Computed values

[r²SCAN+U] Ga2UBr6 (space group P21/c): distance to the convex hull = 98 meV per atom, crystal density = 4.53 g/cc
[r²SCAN+rVV10] C7H8CdN4O5S (space group P21): distance to the convex hull = 221 meV per atom, cohesive energy = 4.70 eV/atom, crystal density = 2.38 g/cc
[r²SCAN+U+rVV10] CuNpBr6 (space group C2): distance to the convex hull = 33 meV per atom, crystal density = 5.08 g/cc
[r²SCAN+rVV10] Dy2Te5O13 (space group P-1) (remark: 4f levels left out): distance to the convex hull = 7 meV per atom, crystal density = 6.47 g/cc, DFT+SOC formation energy = -1.913 eV/atom
[r²SCAN+U+rVV10] FeSbO2Br (space group P21): distance to the convex hull = 50 meV per atom, crystal density = 5.61 g/cc, DFT+SOC formation energy = -1.277 eV/atom
[r2SCAN] K3Na3Nb8O15(PO4)5 (space group R32): distance to the convex hull = 0.0 meV per atom, cohesive energy = 5.95 eV/atom, crystal density = 3.84 g/cc
[r²SCAN+rVV10] Cu2Se3O6 (space group P-1): distance to the convex hull = 137 meV per atom, cohesive energy = 3.66 eV/atom, crystal density = 4.54 g/cc
[r2SCAN] α-AgCuPO4: distance to the convex hull = 3 meV per atom, cohesive energy = 4.57 eV/atom, crystal density = 5.40 g/cc
[r2SCAN] SrCaCuF6 (space group P-31c): distance to the convex hull = 105 meV per atom, cohesive energy = 4.80 eV/atom, crystal density = 3.64 g/cc
[r²SCAN+rVV10] CeYTe3 (space group Cmcm): distance to the convex hull = 12 meV per atom, cohesive energy = 4.94 eV/atom, crystal density = 6.11 g/cc, DFT+SOC formation energy = -1.690 eV/atom
[r²SCAN+U] Mn5Fe4O12 (space group P-1): distance to the convex hull = 8 meV per atom, crystal density = 4.90 g/cc
[r²SCAN+rVV10] Rb3DyCl6 (space group P21/c) (remark: 4f levels left out): distance to the convex hull = 20 meV per atom, crystal density = 3.18 g/cc
[r²SCAN+rVV10] NaBiSn2Br8 (space group P2/m): distance to the convex hull = 37 meV per atom, cohesive energy = 2.83 eV/atom, crystal density = 4.56 g/cc, DFT+SOC formation energy = -0.917 eV/atom
[r²SCAN+rVV10] ZnRh2Te4 (space group Fd-3m): distance to the convex hull = 52 meV per atom, cohesive energy = 3.77 eV/atom, crystal density = 7.46 g/cc, DFT+SOC formation energy = -0.424 eV/atom
[r2SCAN] Ra2BiTaO6 (space group C2/m): distance to the convex hull = 0.0 meV per atom, cohesive energy = 5.73 eV/atom, crystal density = 9.54 g/cc, DFT+SOC formation energy = -2.657 eV/atom
[r²SCAN+U] Ca4Mn3O3(BO3)3(CO3) (space group P63): distance to the convex hull = 0.0 meV per atom, crystal density = 3.52 g/cc [measured: density 3.44 g/cm³ (gaudefroyite, calculated from cell, Mn-deficient composition, X-ray)]
[r²SCAN+rVV10] NaBr·H2O (space group Pmma): distance to the convex hull = 6 meV per atom, cohesive energy = 3.38 eV/atom, crystal density = 2.60 g/cc
[r2SCAN] Bi2In4S9 (space group P-3c1): distance to the convex hull = 54 meV per atom, cohesive energy = 3.32 eV/atom, crystal density = 5.37 g/cc, DFT+SOC formation energy = -0.556 eV/atom
[r2SCAN] Ce2CoTiS5 (space group Cmc21): distance to the convex hull = 26 meV per atom, cohesive energy = 5.41 eV/atom, crystal density = 5.04 g/cc
[r²SCAN+U] Sr2CrMoO6 (space group C2/m): distance to the convex hull = 0.0 meV per atom, crystal density = 5.77 g/cc
[r²SCAN+rVV10] Rb2DyYTe4 (space group P2/m) (remark: 4f levels left out): distance to the convex hull = 0.0 meV per atom, crystal density = 5.28 g/cc, DFT+SOC formation energy = -1.642 eV/atom
[r²SCAN+rVV10] C14H13F2N3O2S (space group P-1): distance to the convex hull = 312 meV per atom, cohesive energy = 4.89 eV/atom, crystal density = 1.63 g/cc
[r²SCAN+U] CaCdUF8 (space group I-4m2): distance to the convex hull = 79 meV per atom, crystal density = 5.49 g/cc
[r2SCAN] RbNa2Np2O7 (space group I4/mmm): distance to the convex hull = 58 meV per atom, cohesive energy = 5.38 eV/atom, crystal density = 6.59 g/cc, DFT+SOC formation energy = -2.783 eV/atom
[r2SCAN] AgPbRhF6 (space group P42nm): distance to the convex hull = 44 meV per atom, cohesive energy = 3.73 eV/atom, crystal density = 6.02 g/cc, DFT+SOC formation energy = -1.869 eV/atom
[r²SCAN+rVV10] Nb3I7Cl (space group P3m1): distance to the convex hull = 21 meV per atom, cohesive energy = 3.65 eV/atom, crystal density = 5.85 g/cc, DFT+SOC formation energy = -0.748 eV/atom
[r²SCAN+rVV10] InGa5I6 (space group C2/m): distance to the convex hull = 113 meV per atom, cohesive energy = 2.51 eV/atom, crystal density = 4.80 g/cc, DFT+SOC formation energy = -0.287 eV/atom
[r²SCAN+rVV10] K6EuBr8 (space group Fm-3m): distance to the convex hull = 18 meV per atom, cohesive energy = 3.36 eV/atom, crystal density = 3.06 g/cc
[r²SCAN+rVV10] Tl4PbBr6 (space group R-3c): distance to the convex hull = 29 meV per atom, cohesive energy = 2.91 eV/atom, crystal density = 6.63 g/cc, DFT+SOC formation energy = -0.875 eV/atom
[r2SCAN] Cu2O(AsO4) (space group Pc): distance to the convex hull = 36 meV per atom, cohesive energy = 4.05 eV/atom, crystal density = 4.75 g/cc
[r2SCAN] BaPdO3 (space group C2/m): distance to the convex hull = 16 meV per atom, cohesive energy = 4.58 eV/atom, crystal density = 6.49 g/cc
[r²SCAN+rVV10] ordered Rb0.8K0.2Br (space group Immm): distance to the convex hull = 5 meV per atom, cohesive energy = 3.14 eV/atom, crystal density = 3.31 g/cc